Formula  Symmetry  Theory  Result
In2AsPS6  Pmmm  HSE06  volume of the unit cell 535.5 Å³; number of formula units Z 2
Cd2NF  R-3m  WC  volume of the unit cell (hexagonal axes, Z = 3) 171.6 Å³
VMoC  P2$_1$/m  GAM  volume of the unit cell 69.01 Å³; number of formula units Z 2; volume per atom 11.50 Å³
Bi$_3$AgTe$_4$  I4/mmm  r²SCAN  volume of the unit cell 511.2 Å³; number of formula units Z 2
Ga$_3$InAs$_2$Sb$_2$  R3m  HSE06  volume of the unit cell (hexagonal axes) 655.4 Å³; number of atoms in the cell 24; volume per atom 27.31 Å³
CaMgAg3AuIn2  Cm  PBEsol  volume of the unit cell (16 atoms) 313.4 Å³
Pb$_2$HgSr$_4$  R$\bar{3}$m  PBEsol  volume of the unit cell (hexagonal axes) 765.8 Å³; number of formula units Z 3; volume per atom 36.47 Å³
In$_3$CuAs$_2$S$_2$  P$\bar{4}$m2  HSE06  volume of the unit cell 199.2 Å³; number of formula units Z 1; volume per atom 24.90 Å³
Al$_2$Zn$_4$Mg  I4/mmm  r²SCAN  volume of the unit cell (Z = 2) 224.1 Å³
Sn$_4$Rh$_3$Sr$_2$  Fmmm  r²SCAN  volume of the unit cell 837.0 Å³; number of formula units Z 4
Ni$_2$Pt$_2$GeSi  Cm  r2SCAN+rVV10  volume of the unit cell 338.6 Å³; number of formula units Z 4; volume per atom 14.11 Å³
AcSeBr  P2$_1$/c  r2SCAN+rVV10  volume of the unit cell (12 atoms) 427.2 Å³
SnPaSb  I4/mmm  r²SCAN  volume of the unit cell 324.8 Å³; number of formula units Z 4
Cr4NiGaC2  P-6m2  r²SCAN  volume of the unit cell (8 atoms) 84.59 Å³
B2 OsSi  -  PBE  volume of the unit cell 25.89 Å³; number of formula units Z 1
ZnTe  R3m  Stillinger-Weber (force field)  volume of the unit cell (hexagonal axes) 1022 Å³; number of atoms in the cell 36; volume per atom 28.38 Å³
Co$_4$MnSc  Cmmm  r²SCAN  volume of the unit cell 163.1 Å³; number of formula units Z 2
TiCoO$_3$  Pnma  PBEsol  volume of the unit cell 193.5 Å³; number of formula units Z 4
GaInLi$_2$Te$_4$  I$\bar{4}$  r2SCAN+D3(BJ)-ATM  volume of the unit cell 497.4 Å³; number of atoms in the cell 16
PtSnHfSe$_6$  R3  rVV10  volume of the unit cell (hexagonal axes, 27 atoms) 688.4 Å³
Pd$_2$GdSi$_2$  I4/mmm  r²SCAN  volume of the unit cell (Z = 2) 171.7 Å³
2H-TaS$_2$  P6$_3$/mmc  LDA  volume of the unit cell 106.7 Å³; number of formula units Z 2; volume per atom 17.78 Å³
Cu2ZnAl3PS5  P-4  r²SCAN  volume of the unit cell (Z = 4) 906.7 Å³; volume per atom 18.89 Å³
GeTe  P63mc  HSE06+D3  volume of the unit cell 138.0 Å³; number of atoms in the cell 4; volume per atom 34.51 Å³